r2SCAN+rVV10 run on Na2S3 [Imm2] finished: density = 2.02 g/cm³, cohesive energy = 3.09 eV/atom
r2SCAN+rVV10 run on amorphous Ge36Te64 (remark: a learned potential made the glass) finished: density = 5.40 g/cm³
r2SCAN+rVV10 run on amorphous Zn55Sn45 oxide (remark: a learned potential made the glass) finished: density = 6.23 g/cm³
r²SCAN run on AlBe2CuSe4 [I-4] finished: density = 4.57 g/cm³, energy above competing phases = 16 meV/atom, cohesive energy = 3.98 eV/atom
r²SCAN run on MgHgZn2Te2Se2 [C2] finished: density = 5.665 g/cm³, mean distance to the nearest neighbour = 2.562 Å, lattice constant a = 13.74 Å, lattice constant b = 6.037 Å, lattice constant c = 6.053 Å, β of the conventional cell = 116.1 °
r²SCAN run on MoAg6SiO8 [I4_1/amd] finished: density = 6.56 g/cm³, energy above competing phases = 19 meV/atom, cohesive energy = 4.32 eV/atom
HSE06 run on MgAg2SnTe4 [Ama2] finished: density = 5.349 g/cm³, mean distance to the nearest neighbour = 2.772 Å, lattice constant a = 9.219 Å, lattice constant b = 9.177 Å, lattice constant c = 12.76 Å
r²SCAN run on VAl2 [I41/amd] finished: density = 4.04 g/cm³, energy above competing phases = 79 meV/atom, cohesive energy = 4.20 eV/atom, states at Fermi level = 0.45 per eV per atom
r2SCAN+U run on V2Pb3O9 [P2_1/m] finished: density = 6.77 g/cm³, energy above competing phases = 36 meV/atom
a learned potential run on Te0.73As0.27 glass finished: density = 5.609 g/cm³, number density = 29.792 atoms/nm³, mean coordination = 2.554
r2SCAN+rVV10 run on Zr-Hf-O glass (cation ratio Zr:Hf = 80:20) (remark: a learned potential made the glass) finished: density = 6.236 g/cm³, Young's modulus = 139.371 GPa, mean coordination of the cations = 6.429, mean bond length = 2.127 Å, formation energy = -3.670 eV/atom
r²SCAN run on PdLa2O4 [Cmce] finished: density = 7.05 g/cm³, energy above competing phases = 22 meV/atom, cohesive energy = 6.16 eV/atom [experiment: PdLa2O4 (I4/mmm): density 7.177 g/cm³ (powder, X-ray)]
r²SCAN run on In3PAsN [Imm2] finished: density = 5.666 g/cm³, mean distance to the nearest neighbour = 2.407 Å, lattice constant a = 4.024 Å, lattice constant b = 4.027 Å, lattice constant c = 16.79 Å, mean distance from the N site to its 4 nearest neighbours = 2.270 Å
r2SCAN+rVV10 run on Si0.91Al0.09Ox glass (remark: a learned potential made the glass) finished: density = 2.260 g/cm³, Young's modulus = 71.481 GPa, mean coordination of the cations = 4.000, mean bond length = 1.630 Å, formation energy = -2.985 eV/atom
r²SCAN run on YRh3Si2 [Imma] finished: density = 7.99 g/cm³, energy above competing phases = -37 meV/atom, cohesive energy = 6.08 eV/atom, states at Fermi level = 0.16 per eV per atom
r²SCAN run on IrK3O5 [C2/m] finished: density = 4.20 g/cm³, energy above competing phases = -42 meV/atom, cohesive energy = 3.98 eV/atom
r²SCAN run on Ti2CaO5 [Pnma] finished: density = 3.26 g/cm³, energy above competing phases = 34 meV/atom, cohesive energy = 6.58 eV/atom
r²SCAN run on GaInLa6 [P4/mmm] finished: density = 6.72 g/cm³
r²SCAN run on Ru2Gd5O12 [C2/m] finished: density = 7.59 g/cm³, energy above competing phases = -27 meV/atom, cohesive energy = 6.44 eV/atom
r²SCAN run on LiRuO3 [Pmmm] finished: density = 4.580 g/cm³, mean distance to the nearest neighbour = 1.964 Å, lattice constant a = 3.064 Å, lattice constant b = 3.624 Å, lattice constant c = 5.094 Å, mean distance from the Li site to its 4 nearest neighbours = 2.217 Å
r²SCAN run on Cu2CdSiSe4 [P-42m] finished: density = 5.38 g/cm³, energy above competing phases = 40 meV/atom, cohesive energy = 3.39 eV/atom
rev-vdW-DF2 run on Na2PdTeS [Cm] finished: density = 4.26 g/cm³, energy above competing phases = 85 meV/atom
r2SCAN+rVV10 run on mu-Ni7Ta6 finished: density = 14.15 g/cm³, cohesive energy = 6.76 eV/atom, states at Fermi level = 0.77 per eV per atom
r²SCAN run on NiPd2Co3 [Imma] finished: density = 9.989 g/cm³, mean distance to the nearest neighbour = 2.524 Å, lattice constant a = 3.440 Å, lattice constant b = 7.539 Å, lattice constant c = 11.49 Å, mean distance from the Co site to its 12 nearest neighbours = 2.606 Å
r2SCAN+rVV10 run on amorphous Ge25Sb15Te60 (remark: a learned potential made the glass) finished: density = 5.585 g/cm³, Young's modulus = 21.958 GPa, mean coordination = 2.726, mean bond length = 2.756 Å, formation energy = 0.033 eV/atom
r²SCAN run on Cu3AsO4 [P-43m] finished: density = 5.71 g/cm³
LDA run on Cu5Y3 [Cmcm] finished: density = 6.82 g/cm³, energy above competing phases = 23 meV/atom, states at Fermi level = 0.56 per eV per atom
r²SCAN run on Os3MnLi [C2/m] finished: density = 14.39 g/cm³, energy above competing phases = 64 meV/atom
r²SCAN run on Ta6C5 [C2/m] finished: density = 14.45 g/cm³, energy above competing phases = -11 meV/atom, cohesive energy = 8.52 eV/atom, states at Fermi level = 0.30 per eV per atom
r2SCAN+rVV10 run on Se0.55Te0.28As0.17 glass finished: density = 4.844 g/cm³, Young's modulus = 15.360 GPa, mean coordination = 2.243, mean bond length = 2.525 Å, formation energy = 0.048 eV/atom
r²SCAN run on BiLa3O6 [Ia-3] finished: density = 6.62 g/cm³, energy above competing phases = 51 meV/atom, cohesive energy = 6.17 eV/atom
r2SCAN+rVV10 run on Ba2GeS4 [Pnma] finished: density = 4.20 g/cm³, energy above competing phases = 15 meV/atom, cohesive energy = 4.70 eV/atom [experiment: density 4.15 g/cm³ (orthorhombic)]